[rVV10] Ta4ReTe10 (Cm), -1% biaxial strain in the (001) plane: electronic density of states near the Fermi level (within about 0.4 eV) = 0.544 states/eV per atom, elastic strain energy = 1.515 meV atom⁻¹, avg. in-plane stress (+ = tension) = -0.846 GPa
[B3LYP] Mg₃Se₂Te (Imm2): lowest optical phonon frequency at Γ (imaginary shown as negative) = 68.01 1/cm
[r2SCAN+U] Al₂PuCmO₆ (Cm): total magnetic moment = 2 μB per formula unit, magnetic polarization J = 0.22 T
[BLYP] scheelite-type CaMoO₄ (I4₁/a): hole effective mass (harmonic mean over directions) = 2.221 mₑ
[r2SCAN+rVV10] (SiO₂)₀.₈₀₂(P₂O₅)₀.₁₃₈(Al₂O₃)₀.₀₆ glass (remark: a learned potential made the glass; the cells have voids): minimum thermal conductivity κ_min at 300 K from the Cahill model = 1.0 W m-1 K-1, Cahill–Pohl κ_min in the high-temperature limit = 1.1 W m-1 K-1, longitudinal elastic wave speed = 5.48 km s⁻¹, transverse sound speed c_T = 3.38 km s⁻¹
[r²SCAN] ScMn₆Ga₆ (Imm2): highest spin moment in any atom-centred sphere = 3.27 Bohr magnetons, E(best non-AM order) − E(best AM order) = -63 meV per magnetic atom
[PBEsol+DMFT] Fe₃Ni₄Si (I4/mmm): maximum long-time d-shell magnetic moment in the paramagnetic phase = 2.085 Bohr magnetons, highest instantaneous on-site magnetic moment of the d electrons = 2.502 Bohr magnetons
[r²SCAN] (101̄1)-oriented FeNi₃ surface (P6₃/mmc), 2 Ni termination above FeNi: electron work function = 4.5 eV